Calculated properties

Ca2MgPdCd (Imm2) was studied in DFT (PBE), where its conventional cell volume (Z = 2) equals 260.3 Å³ and its volume per atom equals 26.03 Å³.